According to PET-MAD-S 1.6 (machine-learned potential), GaIn4As3Bi2 in R3m has a cell volume V (hexagonal axes, 30 atoms) of 928.5 Å³ and a volume per atom of 30.95 Å³.
At the DFT-PBEsol level, PtAg in Fd-3m shows a cell volume V (Z = 16) of 498.9 Å³.
According to rVV10, Nb2CSe2 in C2/m has a cell volume V of 179.4 Å³ and a number of atoms in the cell of 10.
At the r2SCAN+rVV10 level, W2O4(P2O7) in Pnma shows a cell volume V (60 atoms) of 835.2 Å³.
At the DFT-HSE06 level, Zr3WN6 in Cmc21 shows a cell volume V of 495.3 Å³, a number of formula units Z of 4 and a volume per atom of 12.38 Å³.
At the DFT-r2SCAN level, aluminum tungstate in Pbcn shows a cell volume V of 1048 Å³, a number of atoms in the cell of 68 and a volume per atom of 15.41 Å³.
According to DFT-r2SCAN, HgZnPO4 in P-1 has a cell volume V (Z = 2) of 227.2 Å³.
According to DFT-PBEsol, zinc-blende copper(I) chloride has a cell volume V (8 atoms) of 147.7 Å³.
According to B3LYP, mercury(II) chloride in Pnma (remark: it relaxed far from the starting structure) has a cell volume V of 454.2 Å³ and a number of formula units Z of 4.
According to DFT-PBEsol, SrPbFeNbO6 in F-43m (remark: not the ground state) has a cell volume V (40 atoms) of 498.8 Å³.
At the DFT-PBEsol level, Na2KCrF6 in Fm-3m shows a cell volume V (40 atoms) of 639.5 Å³ and a volume per atom of 15.99 Å³.
According to r2SCAN+rVV10, SrPdGe3 in I4mm has a cell volume V (10 atoms) of 203.9 Å³ and a volume per atom of 20.39 Å³.
According to r2SCAN+D3(BJ), ZnCl2 in P42/nmc has a cell volume V of 140.7 Å³ and a number of atoms in the cell of 6.
At the DFT-r2SCAN level, ZnBeO2 in I-42d shows a cell volume V (16 atoms) of 144.0 Å³ and a volume per atom of 9.000 Å³.
At the DFT-r2SCAN level, Li2Cu2NCl in Immm shows a cell volume V of 386.5 Å³ and a number of formula units Z of 4.
At the DFT-r2SCAN level, TiCuAl in P3m1 shows a cell volume V (3 atoms) of 43.93 Å³.
At the DFT-PBEsol level, CsRbAg2S6 in C2 shows a cell volume V of 527.4 Å³ and a number of atoms in the cell of 20.
According to PBE+U, Li2CrF5 in C2/c has a cell volume V of 350.1 Å³, a number of formula units Z of 4 and a volume per atom of 10.94 Å³.
According to DFT-r2SCAN, Pt12Sn3Bi in P4/mmm has a cell volume V (Z = 1) of 266.4 Å³ and a volume per atom of 16.65 Å³.
At the DFT-PBEsol level, SrPbGeS4 in Ama2 shows a cell volume V (Z = 4) of 689.6 Å³ and a volume per atom of 24.63 Å³.
According to MACE-MPA-0 (machine-learned potential), WCrB8 in C2/m has a cell volume V (Z = 2) of 161.7 Å³ and a volume per atom of 8.084 Å³.
According to PET-OMat-S (machine-learned potential), PtAg6 in I4/mmm has a cell volume V (14 atoms) of 243.3 Å³.
According to r2SCAN+rVV10, ScZrFeGe2 in C2/m has a cell volume V of 333.5 Å³, a number of formula units Z of 4 and a volume per atom of 16.67 Å³.
According to PET-OMAD-S (machine-learned potential), sodium iodide in Fm-3m has a cell volume V of 263.2 Å³, a number of formula units Z of 4 and a volume per atom of 32.90 Å³.
According to DFT-PBE, Ce4AuAgCu2 in Pmmm has a cell volume V of 177.2 Å³ and a number of atoms in the cell of 8.
At the r2SCAN+SOC level, In3Ag2Co2Sb3 in P3m1 shows a cell volume V of 212.7 Å³, a number of atoms in the cell of 10 and a volume per atom of 21.27 Å³.
According to DFT-r2SCAN, ScNiBN in P4/nmm has a cell volume V of 80.24 Å³ and a number of atoms in the cell of 8.
According to DFT-PBE, SnSi3 in P-3m1 has a cell volume V (8 atoms) of 191.6 Å³ and a volume per atom of 23.95 Å³.
According to DFT-PBE, NbAl5 in P6322 has a cell volume V (12 atoms) of 196.5 Å³.
At the DFT-PBEsol level, CaMg3La2Ir4 in C222 shows a cell volume V of 421.7 Å³ and a number of formula units Z of 2.
At the DFT-r2SCAN level, CaLaAu4 in Imm2 shows a cell volume V (Z = 2) of 278.3 Å³ and a volume per atom of 23.19 Å³.
At the DFT-r2SCAN level, Hf3TaSn2 in P-3m1 shows a cell volume V (6 atoms) of 123.5 Å³.